First-principles data

Task: estimate the r2SCAN+rVV10 result for Y5Si2Bi2 [Cmce].
Answer: DOS at E_F with SOC 0.59 per eV per atom

Task: estimate the r2SCAN+rVV10 result for magnesium manganese selenide (MgMn3Se4) [Pmn21] (T = 300 K).
Answer: frequency below which phonons contribute 50% of κ_L in 100 nm grains 46 cm^-1 and frequency below which phonons contribute 90% of κ_L in 100 nm grains 103 cm^-1

Task: estimate the r2SCAN result for MgGeTeO6 [P-31c].
Answer: average volume per atom 10.8 Å³/atom

Q: What does PET-OMat-S+D3(BJ) (machine-learned potential) give for In3GaAlSb5 [Cm]?
A: The lowest zone-center optical phonon frequency (negative if imaginary) is 31.10 cm^-1.

Task: estimate the HSE06 result for Te replacing I in PtI3 (platinum triiodide) [C2/c] (8f lattice site located at 0.14, 0.1, 0.12).
Answer: ε(0/+1) − E_v 0.23 eV, E_c − ε(0/+1) 0.78 eV, ε(-1/0) − E_v 0.82 eV and E_c − ε(-1/0) 0.18 eV

Q: What does r2SCAN give for the (11-20) surface plane of scandium bismuth selenide (Sc2BiSe) [R-3m] (remark: on (11−20), next to Sc)?
A: The r2SCAN activation energy for dissociation of adsorbed NH3 is 0.80 eV, the NH3 dissociation TS energy (r2SCAN) is -0.453 eV and the r2SCAN dissociative adsorption energy of NH3 (adjacent fragments) is -2.17 eV.

Task: estimate the HSE06 result for hole transport in PrBi2O4Cl [P4/mmm].
Answer: Seebeck coefficient (1e+18 cm⁻³ doping, 300 K) 577 uV/K, Seebeck coefficient (1e+19 cm⁻³ doping, 300 K) 379 uV/K, Seebeck coefficient (1e+20 cm⁻³ doping, 300 K) 192 uV/K and Seebeck coefficient (1e+21 cm⁻³ doping, 300 K) 61 uV/K

Task: estimate the DD-RSH-CAM result for Ce on Ga's site in ZnInGaO4 [R3m] (remark: further charges may be stable).
Answer: ε(0/+1) − E_v 3.70 eV and E_c − ε(0/+1) 0.77 eV

Task: estimate the HISS result for the (11-20) surface plane of titanium molybdenum carbide (TiMoC) [R3m] (9.1 Å thick film) (remark: doubtful: the cells may differ in a second way, such as a distortion that only some of them made, so their differences needn't come from the stated change).
Answer: electronic DOS in a window of about ±0.2 eV centered on the Fermi energy 0.414 states/eV per atom

Task: estimate the r2SCAN+rVV10 result for half-Heusler LiMgBi [F-43m].
Answer: ρ_calc 5.21 g cm⁻³, formation energy ΔE_cp relative to the most competing phases 179 meV per atom and E_coh per atom 2.34 eV/atom

Task: estimate the r2SCAN result for the Ru-Rh-Pt compound Ru2Rh3Pt3 [Immm].
Answer: average volume per atom 14.2 Å³/atom

Task: estimate the r2SCAN result for IrOs on amorphous ZrO2 (remark: a learned potential made the glass).
Answer: metal work function after separation from the dielectric 4.993 eV and unrelaxed W_sep 2.277 J/m2